Simulation summary

At the r2SCAN level, the selenium 3d core state in 3R-niobium diselenide [R3m, #160] (reference: 2H-NbSe2, in space group 194) shows a core-electron binding energy (CEBE) measured from the Fermi level of 53.29 eV, a core-level shift (CLS) of 0.19 eV, a core-level binding energy shift due to initial-state effects of 0.12 eV and a screening contribution to ΔEB of 0.07 eV.
According to r²SCAN+rVV10, K4HBrCl2 [P2/m] has an energy above the hull (EAH) of 27 meV/atom, a cohesive energy of the solid of 2.96 eV per atom and a mass per unit volume of 2.11 g/cc.
According to r²SCAN with HSE06 band edges, Va_S in La3ZnAlS7 [P6_3, #173] (6c site at fractional coordinates (0.1, 0.58, 0.27), growth optimized for forming this defect) (remark: further charges may be stable) has a ΔHf (EF = E_VBM + Eg/2) of 1.01 eV.
At the r²SCAN+rVV10 level, Rb2HgBrCl3 [Immm, #71] shows an electron DOS effective mass of 0.63 m0, an effective density of states for electrons at room temperature of 1.3e+19 cm⁻³, an energy separation between the two lowest conduction bands of 3.02 eV, a hole mass of 0.51 m0, a mh* (DOS) of 1.5 m0 and an effective density of states in the valence band at room temperature of 4.5e+19 cm⁻³.
According to r2SCAN, BeGeAsP [Cc, #9] has a mean on-site force constant Φii of Be of 139 N/m, a mean on-site force constant Φii of Ge of 217 N/m, a mean on-site force constant Φii of As of 192 N/m and a mean on-site force constant Φii of P of 205 N/m.
According to r²SCAN+rVV10, Ba2P7I [P21/m] (at 300 K) has a force from third-order IFCs as % of that from second-order IFCs at classical thermal displacements of 17, a percentage share of four-phonon interactions in the scattering of heat-conducting phonons of 10 and a coherence contribution to lattice thermal conductivity in percent of 6.
At the rVV10 level, NbPt2S5Se [P3m1] shows a minimum optical phonon frequency ω_min at the Γ point (imaginary modes negative) of 27.89 cm-1.
At the r²SCAN with HSE06 band edges level, C_O in La6MoO12 [R-3, #148] (18f site at (0.04, 0.18, 0.89), most favorable growth conditions for the defect) shows a ΔHf (EF = E_VBM + Eg/2) of 2.42 eV.
According to HSE06, K4Sr2SiP4 [Cc, #9] has a theoretical minimum direct energy gap of 1.50 eV and a theoretical band gap with SOC of 1.50 eV.
According to r²SCAN+rVV10, Y8Au3Te4Se [R-3m, #166] has a plasma energy ħω_p of 2.12 eV, a root-mean-square Fermi velocity of 2.69 ×10⁵ m/s, a resistivity–mean free path product (ρλ) of 32.7 ×10⁻¹⁶ Ω m², a plasma frequency along the direction where it is lowest of 1.97 eV, a largest principal plasma frequency of 2.39 eV and a ρ × λ (best axis) of 28.1 ×10⁻¹⁶ Ω m².
According to r2SCAN, Ba2Rh2Sn [C2/c, #15] has a ħω_p (intraband, unscreened) of 2.48 eV, an unscreened plasma energy (minimum over polarisation directions) of 1.88 eV, a lowest volume plasmon energy Ep of 10.56 eV, a −Re(ε)/Im(ε) at a wavelength of 633 nm of 0.00, a fraction of incident sunlight absorbed by an opaque specimen of 48 % and a visible transmittance T_vis at a film thickness of 10 nm of 29 %.
At the r2SCAN level, ordered Mg0.75Cd0.25 [P6_3/mmc, #194] shows a Cd-4d N(EF) per eV per Cd atom of 0.005.
At the r²SCAN+rVV10 level, Ba3Ta2S8 [R-3m, #166] shows a B0 of 43 GPa.
At the r²SCAN+rVV10 level, BiTeSe4 [P2/m, #10] shows an absorption cross section per particle volume (C_abs/V) for a small sphere immersed in water, 400 to 700 nm of 7.3 μm²/μm³ and an absorption cross section per particle volume (C_abs/V) for a small sphere immersed in water, 700 to 1350 nm of 3.1 μm²/μm³.
According to r²SCAN+rVV10, C4H10CuN12 [P2_1/c, #14] has a magnetisation μ0M of 0.051 T.
At the r2SCAN level, MoNi6Au [P4/mmm, #123] shows a mean Bader atomic volume of molybdenum of 12.6 Å³, a mean Bader atomic volume of nickel of 10.9 Å³ and a mean Bader atomic volume of gold of 17.0 Å³.
According to r2SCAN, MgZrN2 [I4_1/amd, #141] has an elastic constant C11 of 410 GPa, an elastic constant C12 of 134 GPa, an elastic constant C13 of 119 GPa, an elastic constant C33 of 264 GPa, an elastic constant C44 of 161 GPa and an elastic constant C66 of 173 GPa.
At the r²SCAN+SOC level, NbSe2Br2 [C2/m, #12] (remark: The undoped crystal's own electrons and holes change the coefficient by 10 μV/K or more up to 10¹⁹ per cm³ at 900 K, and the second set's often at heavier doping and lower temperature too. Those values, of which some even have their sign reversed, hang on the gap, and on giving electrons and holes the same relaxation time. r2SCAN usually makes a gap too narrow. HSE06 gives these bands a gap of 1.73 eV) shows a σ/τ at zero doping and T = 600 K of 0.00077 ×10¹⁸ per Ω m s and a σ/τ at zero doping and T = 900 K of 0.036 ×10¹⁸ per Ω m s.
According to r2SCAN, CaYZn2 [Fm-3m, #225] has an average partial charge on calcium by Bader partitioning of 1.30 e, an average partial charge on yttrium by Bader partitioning of 1.44 e and an average partial charge on zinc by Bader partitioning of -1.37 e.
According to HSE06, Ag5Al3 [Cmmm, #65] has a DOS within ~0.2 eV of EF of 0.180 states/eV per atom.
According to r2SCAN, Mg2Ni3Zn [P6_3/mmc, #194] has a modulus of rigidity (G) of 50.0 GPa, a Young's modulus of 132 GPa, a Poisson ratio (ν) of 0.32, a mass per unit volume of 5.99 g/cc, a bulk modulus under hydrostatic loading of 122 GPa and a universal anisotropy index A^U of 0.05.
According to r2SCAN, Ba2GeSe [Cmcm, #63] has a heat of formation of -1.52 eV per atom.
According to r²SCAN+SOC, mobile electrons in monoclinic silver thiocyanate has a Seebeck coefficient at 600 K and a carrier concentration of 1e+18 cm⁻³ of -668 μV/K, a Seebeck coefficient at 600 K and a carrier concentration of 1e+19 cm⁻³ of -470 μV/K, a Seebeck coefficient at 600 K and a carrier concentration of 1e+20 cm⁻³ of -278 μV/K and a Seebeck coefficient at 600 K and a carrier concentration of 1e+21 cm⁻³ of -123 μV/K.
According to r2SCAN, BaBe2(BO3)F3 [P6_3, #173] has a modulus of rigidity (G) of 45.3 GPa, a Young's modulus of 112 GPa, a Poisson ratio (ν) of 0.23, a mass per unit volume of 3.83 g/cc, a bulk modulus under hydrostatic loading of 55.0 GPa and a universal anisotropy index A^U of 2.5.
According to r²SCAN with HSE06 band edges, the Rh2Ge/InP(110) metal-semiconductor junction (remark: this method failed a lab check: a barrier's change between two contacts on one III–V crystal; this method failed a lab check: a barrier's change between two nitrides or other such compounds on Si or Ge) has an electron barrier height of 0.351 eV and a hole barrier height of 0.985 eV.
According to r²SCAN+rVV10, HfO2(001) (Pbca) grown on NiSi(001) (remark: an idealized interface; this method failed its lab check) has a reciprocal of the frozen-ion interface capacitance per unit area of -0.4 m²/F and an interface contribution to EOT (frozen ions) of -0.1 Å.
According to r2SCAN, Ca2LaSi4 [Immm, #71] has a λ at the reflectance dip of 540 nm and a dip reflectance of 32 %.
At the PET-OMAD-S+D3(BJ) (machine-learned potential) level, ordered Hg0.25Cd0.75S0.25Te0.75 [R3m, #160] shows a V/N of 30.7 Å³/atom.
According to HSE06, ordered FrMg0.5Zn1.5F6 [R-3m, #166] has a theoretical bandgap of 0.00 eV.
According to r²SCAN+rVV10, ordered Cs0.6Na0.4I0.6Br0.4 [I4/mmm, #139] has a mean Bader atomic volume of cesium of 43.3 Å³, a mean Bader atomic volume of sodium of 9.6 Å³, a mean Bader atomic volume of iodine of 64.1 Å³ and a mean Bader atomic volume of bromine of 45.5 Å³.
According to r2SCAN, Mn2NiRhN [P4/mmm] has a magnitude of the Ni quadrupole coupling constant of 6.29 MHz, a highest Ni NQR frequency of 3.15 MHz, a Vzz(Rh) of 3.58 ×10²¹ V/m², a (Vxx − Vyy)/Vzz at the Rh site of 0.00, a Vzz(N) of 2.40 ×10²¹ V/m² and a (Vxx − Vyy)/Vzz at the N site of 0.00.
According to r²SCAN+rVV10, Ba2AgTe [Cmcm] has a Vzz(Ag) of 5.42 ×10²¹ V/m², a (Vxx − Vyy)/Vzz at the Ag site of 0.78, a Vzz(Te) of 0.66 ×10²¹ V/m² and a (Vxx − Vyy)/Vzz at the Te site of 0.41.